Simulation summary

r²SCAN with HSE06 band edges predicts that crystalline NbTaC2 on amorphous Al2O3 with 7 O/nm² between them (remark: a learned potential made the glass; doubtful) has a hole injection barrier of 3.629 eV.
r²SCAN with HSE06 band edges predicts that ZrGa on InGaAs2(001) (remark: this method failed its lab check) has a hole injection barrier of 0.43 eV.
r²SCAN with HSE06 band edges gives AgCa on amorphous HfO2 (remark: a learned potential made the glass; doubtful) a hole injection barrier of 4.57 eV.
r²SCAN with HSE06 band edges gives largely disordered Ru3Ca on amorphous ZrO2 with 2 O/nm² between them (remark: a learned potential made the glass; doubtful) a hole injection barrier of 3.877 eV.
r²SCAN with HSE06 band edges predicts that Os3Co on a-SiO2 (remark: a learned potential made the glass; doubtful) has a hole injection barrier of 4.689 eV.
r²SCAN with HSE06 band edges gives largely disordered CuSr on a-Al2O3 (remark: a learned potential made the glass; doubtful) a hole injection barrier of 5.121 eV.
r²SCAN with HSE06 band edges gives epitaxial SrTiO3 on Si(001), with 0 added O atoms (remark: this method failed its lab check) a hole barrier height of 2.10 eV and an internal photoemission barrier of 1.24 eV.
r²SCAN with HSE06 band edges predicts that crystalline CdMo on a-Al2O3 (remark: a learned potential made the glass; doubtful) has a hole injection barrier of 4.563 eV.
r²SCAN with HSE06 band edges predicts that crystalline Cu on a-HfSiO4 (remark: a learned potential made the glass; doubtful) has a hole injection barrier of 4.018 eV.
r²SCAN with HSE06 band edges gives crystalline NbTiC2 on a-Al2O3 (remark: a learned potential made the glass; doubtful) a hole injection barrier of 4.306 eV.
r²SCAN with HSE06 band edges gives crystalline Ru3Pt on a-Al2O3, with 7 O/nm² at the interface (remark: a learned potential made the glass; doubtful) a hole injection barrier of 2.117 eV.
r²SCAN with HSE06 band edges gives W on amorphous Al2O3 (remark: a learned potential made the glass; doubtful) a hole injection barrier of 4.344 eV.